1. Cr2Ru2O11 (R-3m): r2SCAN+U+rVV10 volume of the unit cell (hexagonal axes, 45 atoms) 592.2 Å³
2. Fe3P (I-4): r2SCANh unit-cell volume 375.7 Å³, number of formula units Z 8
3. HgZn3S3Se (P3m1): DFT-PBEsol unit cell volume (8 atoms) 171.6 Å³
4. Bi2SeS2 (Pnma): DFT-PBEsol volume of the conventional unit cell 505.1 Å³, number of atoms in the cell 20
5. AgGaO2 (Pna21): DFT-r2SCAN unit cell volume (16 atoms) 218.1 Å³
6. Nb2VAu2 (I4/mmm): DFT-PBEsol cell volume (10 atoms) 164.3 Å³
7. Ca2DyUO6 (R3): r2SCAN+U cell volume V (hexagonal axes) 440.1 Å³, number of atoms in the cell 30
8. NaBiS2 (P4/mmm): MACE-MPA-0 (machine-learned potential) volume of the conventional unit cell 93.73 Å³, number of atoms in the cell 4
9. Ag5Ga2Al4 (C2/m): DFT-r2SCAN unit-cell volume 398.4 Å³, number of formula units Z 2
10. Hf3ZrO8 (I-42m): PET-OMAD-S (machine-learned potential) unit cell volume 262.1 Å³, number of formula units Z 2
11. YNi2Ge2 (P4/nmm): DFT-HSE06 cell volume 157.0 Å³, number of atoms in the cell 10
12. YCu9Ag2 (R-3m): DFT-r2SCAN unit cell volume (hexagonal axes, 36 atoms) 502.2 Å³
13. Cd2Si2PSb3 (C2): SG4 volume of the conventional unit cell 434.0 Å³, number of atoms in the cell 16, volume per atom 27.13 Å³
14. CuIn2PSe2 (I-4m2): DFT-HSE06 unit cell volume 301.9 Å³, number of atoms in the cell 12, volume per atom 25.16 Å³
15. MgZn2Te3 (Cmc21): PET-OMat-S+D3(BJ) (machine-learned potential) conventional cell volume 715.1 Å³, number of formula units Z 4, volume per atom 29.79 Å³
16. KAlTe2 (P21/c): r2SCAN+rVV10 unit cell volume 536.8 Å³, number of formula units Z 4
17. r-BN (R3m): DFT-r2SCAN conventional cell volume (hexagonal axes, 6 atoms) 55.74 Å³, volume per atom 9.290 Å³
18. AgFe2O4 (P-1): DFT-r2SCAN unit cell volume 179.9 Å³, number of formula units Z 2
19. rock-salt ScSb (Fm-3m): DFT (LDA) unit cell volume 189.9 Å³, number of formula units Z 4
20. CdSnO2(OH)2 (Cm): DFT-r2SCAN unit-cell volume 178.6 Å³, number of formula units Z 2
21. Li2AlSi2 (I41/amd): DFT-r2SCAN unit cell volume 320.4 Å³, number of atoms in the cell 20
22. Ta5V (Cmmm): DFT-PBEsol conventional cell volume (12 atoms) 203.5 Å³
23. ScTiO3 (Pmn21): DFT-HSE06 cell volume V (Z = 4) 194.4 Å³
24. ZrGeAs (P4/nmm): DFT-r2SCAN volume of the unit cell 113.6 Å³, number of atoms in the cell 6